Calculated properties

* NaSrP in Pnma: DFT-r2SCAN net magnetization 0.00 μB per atom
* tetragonal Ba$_{2}$In$_{3}$Ga$_{5}$ in P-4m2, #115: DFT-r2SCAN net magnetization 0.00 μB per atom
* monoclinic Tl$_{2}$PbHfSe$_{4}$ in C2/c, #15: DFT-r2SCAN net magnetization 0.00 μB per atom
* Mg2RuH6 in R-3: r²SCAN+rVV10 net magnetization 0.00 μB per atom
* orthorhombic V$_{3}$Ir$_{5}$ in Cmmm, #65: DFT-PBE net magnetization 0.00 μB per atom
* tetragonal K$_{2}$MgCrF$_{6}$ in I4/mmm, #139, 2.5 GPa: PBE0 net magnetization 0.40 μB per atom
* orthorhombic NbFeP in Pnma, #62: DFT-r2SCAN net magnetization 0.00 μB per atom
* tetragonal ZrN$_{2}$ in I4/mcm, #140: DFT-r2SCAN net magnetization 0.00 μB per atom
* antiperovskite Ca$_{3}$GeN: DFT-PBEsol net magnetization 0.00 μB per atom
* InGeBr3 in R-3: optB86b-vdW net magnetization 0.00 μB per atom
* delafossite AgLuO$_{2}$: DFT-HSE06 net magnetization 0.00 μB per atom
* CuAu-I-type platinum manganese, +3% (001) biaxial strain, out-of-plane dimension fixed: DFT-PBEsol net magnetization 0.00 μB per atom
* orthorhombic NaLaNb$_{4}$O$_{12}$ in Pmm2, #25: DFT-r2SCAN net magnetization 0.00 μB per atom
* monoclinic Zr(OH)$_{2}$F$_{2}$·5H$_{2}$O in P2/c, #13: r²SCAN+rVV10 net magnetization 0.00 μB per atom
* rhombohedral Ta$_{9}$C$_{8}$S$_{2}$ in R-3m, #166: r²SCAN+rVV10 net magnetization 0.00 μB per atom
* tetragonal K$_{3}$RhSn in P4/nmm, #129: DFT-PBEsol net magnetization 0.00 μB per atom
* rhombohedral Na$_{6}$Ga$_{5}$As$_{5}$O$_{3}$ in R3m, #160: DFT-r2SCAN net magnetization 0.00 μB per atom
* rhombohedral La$_{4}$P$_{3}$ in R-3m, #166: r²SCAN+rVV10 net magnetization 0.00 μB per atom
* TiNiGe in P63mc: DFT-r2SCAN net magnetization 0.00 μB per atom
* triclinic LiFeS$_{2}$ in P1, #1: DFT-r2SCAN net magnetization 0.00 μB per atom
* rhombohedral Zn(ClO$_{4}$)$_{2}$ in R-3, #148: r²SCAN+rVV10 net magnetization 0.00 μB per atom
* orthorhombic Lu$_{5}$Sc$_{2}$Ir$_{2}$S$_{2}$ in Imm2, #44: DFT-PBE net magnetization 0.00 μB per atom
* monoclinic BaVO$_{2}$N in Cm, #8: r²SCAN+rVV10 net magnetization 0.00 μB per atom
* cubic Cs$_{2}$ZrMo(CN)$_{6}$ in Fm-3m, #225: DFT-r2SCAN net magnetization 0.00 μB per atom
* tetragonal Ir$_{2}$PtBe in P4mm, #99: DFT-r2SCAN (remark: the magnetic order is undecided) net magnetization 0.00 μB per atom
* orthorhombic Rb$_{3}$Pt$_{4}$Tl$_{3}$ in Cmmm, #65: DFT-r2SCAN net magnetization 0.00 μB per atom
* SrSc2ThO6 in P4/nbm: DFT-r2SCAN net magnetization 0.00 μB per atom
* tetragonal yttrium oxide chloride: DFT-r2SCAN net magnetization 0.00 μB per atom
* tetragonal AgRuF$_{8}$ in P4/nmm, #129: DFT-PBE net magnetization 0.22 μB per atom
* trigonal BaB$_{2}$O$_{3}$F$_{2}$ in P321, #150: DFT-PBE net magnetization 0.00 μB per atom
* monoclinic copper indium thiophosphate in Cc, #9: DFT (LDA) net magnetization 0.00 μB per atom
* rhombohedral BaMg$_{2}$IrH$_{8}$ in R-3m, #166: r²SCAN+rVV10 net magnetization 0.00 μB per atom